DFT results

r2SCAN+rVV10 predicts that cubic ordered Mg0.75Hg0.25Po [P-43m, no. 215] has a Bader partial charge averaged over Mg sites of 1.56 e, a Bader partial charge averaged over Hg sites of 0.10 e and a Bader partial charge averaged over Po sites of -1.20 e.
MS0 gives orthorhombic CoYCa [Cmcm, no. 63] (FM state) a total magnetic moment per atom of 0.25 μB/atom.
r2SCAN meta-GGA gives CrCmO4Cl [C2/m] an E_above_hull of 0.0 meV/atom, a cohesive energy (E_coh) of 5.31 eV atom⁻¹, a density ρ of 5.56 g/cm3, a total magnetic moment of 0.00 μB per formula unit and a heat of formation with spin-orbit effects included of -2.453 eV atom⁻¹.
r2SCAN meta-GGA gives the hexagonal InPtSc (10-10) surface [P-62m, no. 189] (half a layer of InPtSc termination above In) an outward shift δz of outer In atoms with respect to mid-slab of 0.25 Å, an outward shift δz of outer Pt atoms with respect to mid-slab of -0.25 Å and an outward shift δz of outer Sc atoms with respect to mid-slab of -0.47 Å.
r2SCAN meta-GGA gives orthorhombic Al8SiO14 [Pmc21, no. 26] an electric field gradient Vzz at Si of -2.62 ×10²¹ V/m² and a ηQ(Si) of 0.64.
r2SCAN meta-GGA predicts that orthorhombic CuNi3Dy3 [Cmcm, no. 63] has an average volume per atom of 18.1 Å3/atom.
r2SCAN meta-GGA predicts that orthorhombic SnY2Se [Cmcm, no. 63] has a formation energy of -1.43 eV atom⁻¹.
r2SCAN+rVV10 gives Fm-3m RbCl(100) on P63/mmc MoTe2(0001) a work of separation W_sep of 0.212 J m-2, a d_min (film–substrate) of 3.74 Å and an interfacial dipole energy of -0.294 eV.
r2SCAN meta-GGA gives popovite (Cu5O10As2) a dNN(As–O) of 1.68 Å and a dNN(Cu–O) of 1.88 Å.
r2SCAN+U gives tetragonal TaMnNiO6 [P42nm, no. 102] a number of electrons in occupied 3d states per Ni atom of 8.0, a centre of gravity of the occupied Ni 3d states with respect to the Fermi energy of -3.43 eV, a number of electrons in occupied 3d states per Mn atom of 4.7, a centre of gravity of the occupied Mn 3d states with respect to the Fermi energy of -4.17 eV, a number of electrons in occupied 5d states per Ta atom of 2.3 and a centre of gravity of the occupied Ta 5d states with respect to the Fermi energy of -4.20 eV.
BEEF-vdW predicts that tetragonal Mo2CaO4 [I41/amd, no. 141] has a minimum optical phonon frequency ω_min at the Γ point (imaginary modes negative) of -221.0 cm^-1.
HSE06 + spin-orbit coupling gives n-type carriers in orthorhombic BaSi6ON8 [Imm2, no. 44] a Seebeck coefficient (1e+18 cm⁻³ doping, 600 K) of -713 μV K⁻¹, a Seebeck coefficient (1e+19 cm⁻³ doping, 600 K) of -515 μV K⁻¹, a Seebeck coefficient (1e+20 cm⁻³ doping, 600 K) of -321 μV K⁻¹ and a Seebeck coefficient (1e+21 cm⁻³ doping, 600 K) of -145 μV K⁻¹.
r2SCAN meta-GGA gives orthorhombic FrGeF5 [Imma, no. 74] a DOS effective mass md* of the conduction band of 0.58 m_e, a 300 K effective density of conduction-band states NC of 1.1e+19 cm^-3, an energy difference between the first and second conduction bands of 2.59 eV, an effective mass (holes) of 13 m_e, an effective hole mass for density of states calculations of 15 m_e and an effective DOS Nv (T = 300 K) of 1.4e+21 cm^-3.
r2SCAN meta-GGA gives La2NiRh3Sn4 [P-4m2] a plasma frequency of 3.95 eV, a √⟨v_F²⟩ of 4.36 ×10⁵ m/s, a ρ0 × λ of 14.3 ×10⁻¹⁶ Ω m², a minimum unscreened plasma frequency of 2.38 eV, a Drude plasma energy (maximum over directions) of 4.53 eV and a resistivity–mean free path product along the best axis of 10.9 ×10⁻¹⁶ Ω m².
r2SCAN meta-GGA gives orthorhombic Ga5NiSc6 [Cmmm, no. 65] a volume magnetization μ0M of 0.062 T and a degree of spin polarisation at the Fermi energy of 8 %.
EAM (force field) gives Ti2Co2Ag [Immm] (remark: doubtful: it relaxed to a cell whose proportions differ from the given one's by over 8%) a minimum optical phonon frequency ω_min at the Γ point (imaginary modes negative) of -82.07 cm^-1.